First-principles data

Formula & Case & Theory & Remark & Result \\
\hline
Ga_Si at the WSi$_2$(110)/Si(001) interface & at a coverage of 1.12 × 10¹⁴ atoms cm⁻² & r²SCAN & an idealized interface; this method failed its lab check & relative energy E$_{rel}$ on an interior Si lattice site (main interface site taken as zero) 1.05 eV; energy change on moving the dopant from the main interface site to the Si lattice site in the seventh atomic layer on the Si side 0.99 eV; E$_{rel}$ (substitutional, Si atomic layer 3, main interface site = 0) 0.56 eV; E(Si site, 2nd atomic layer of Si) − E(main interface site) 0.28 eV; energy difference ΔE for Si-site substitution in the first Si atomic layer, measured from the main interface site 0.24 eV; energy change on moving the impurity from the main interface site to the Si site in the first atomic layer of WSi$_2$ 0.00 eV \\
Co_Ti at the C54-TiSi$_2$(010)/Si(001) interface & at a coverage of 1.35 × 10¹⁴ atoms cm⁻² & HSE & another sort of site lies lower; the contact is strongly strained; an idealized interface; the same calculation in r2SCAN failed its lab check & substitutional site energy on the Ti site in the first atomic layer of C54-TiSi$_2$, relative to the main interface site 0.00 eV; energy difference ΔE for Si-site substitution in the first Si atomic layer, measured from the main interface site -1.08 eV; relative energy of a dopant substituting for Ti in the 2nd atomic layer of C54 TiSi$_2$ (main interface site = 0) 0.16 eV; energy required to move the impurity from the main interface site to a substitutional Ti site in bulk C54-TiSi$_2$ 1.38 eV \\
Co in place of Ti at the interface of C49-TiSi2(010) on Si0.5Ge0.5(001) & 1.62×10¹⁴ per cm² & r²SCAN & another sort of site lies lower; an idealized interface; this method failed its lab check & site energy when replacing germanium in the interior of Si$_{0.5}$Ge$_{0.5}$, with the main interface site taken as zero 2.31 eV; site energy when replacing silicon in the interior of Si$_{0.5}$Ge$_{0.5}$, with the main interface site taken as zero 2.34 eV; energy change on moving the impurity from the main interface site to a substitutional Ti site in the second atomic plane of C49-TiSi$_2$ 0.00 eV; E$_{bulk}$ − E$_{interface}$ for a substitutional dopant on the Ti site of C49-TiSi$_2$, with E$_{interface}$ taken at the main interface site 1.70 eV; E(interstitial, C49-TiSi$_2$ interior) − E(main interface site) 0.63 eV \\
interstitial Cu at the TiSi(111)/Si(001) interface & at a coverage of 1.12 × 10¹⁴ atoms cm⁻² & HSE & another sort of site lies lower; a nearly equal site gives another shift; an idealized interface; the same calculation in r2SCAN failed its lab check & relative energy of an interstitial in bulk silicon (main interface site as zero) 1.62 eV; E$_{rel}$ of the interface interstitial vs. the main interface site 0.00 eV; energy difference ΔE for Si-site substitution in the first Si atomic layer, measured from the main interface site -0.15 eV; energy change on moving from the main interface site to an interstitial site in the interior of TiSi 2.34 eV \\
ErAs(001)/GaAs(001) interface with As termination and C substituted for As & at a coverage of 1.56 × 10¹⁴ atoms cm⁻² & HSE & an idealized interface; the same calculation in r2SCAN failed its lab check on Si and Ge & site energy when replacing arsenic in the interior of GaAs, with the main interface site taken as zero 0.27 eV; energy relative to the main interface site (As site, third atomic layer of GaAs) 0.00 eV; site energy when replacing arsenic in the interior of ErAs, with the main interface site taken as zero 1.01 eV \\
S substituting for Si at the Si(110)/SiO$_2$ interface (abrupt model) & at a coverage of 1.59 × 10¹⁴ atoms cm⁻² & r²SCAN & another sort of site lies lower; energies inside the oxide are probably several eV too high; an idealized interface; this method failed its lab check & site energy when replacing silicon in the interior of SiO$_2$, with the main interface site taken as zero 8.45 eV; site energy when replacing oxygen in the interior of SiO$_2$, with the main interface site taken as zero -0.81 eV \\
arsenic replacing silicon at the interface of C54 TiSi$_2$(010) on Si(001) & at a coverage of 1.35 × 10¹⁴ atoms cm⁻² & HSE & the contact is strongly strained; an idealized interface; the same calculation in r2SCAN failed its lab check & relative energy E$_{rel}$ on an interior Si lattice site (main interface site taken as zero) 1.03 eV; E$_{rel}$ (substitutional, Si atomic layer 3, main interface site = 0) 0.14 eV; energy difference ΔE for Si-site substitution in the first Si atomic layer, measured from the main interface site 0.15 eV; relative energy of a dopant substituting for Si in the 2nd atomic layer of C54 TiSi$_2$ (main interface site = 0) 0.00 eV; energy required to move the impurity from the main interface site to a substitutional Si site in bulk C54-TiSi$_2$ 0.22 eV \\
Cd substituting for Al or Ga at the AlAs/GaAs(001) interface & at a coverage of 1.56 × 10¹⁴ atoms cm⁻² & r²SCAN & - & site energy when replacing gallium in the interior of GaAs, with the main interface site taken as zero -0.03 eV; ΔE vs. main interface site (Ga site, GaAs atomic layer 8) -0.03 eV; total energy with the impurity replacing Ga in the fourth atomic layer of GaAs minus that with it at the main interface site 0.00 eV; energy change on moving the impurity from the main interface site to the Ga site in the second atomic layer of GaAs 0.00 eV; energy change on moving the impurity from the main interface site to the Al site in the first atomic layer of AlAs 0.00 eV; site energy when replacing aluminum in the interior of AlAs, with the main interface site taken as zero 0.07 eV \\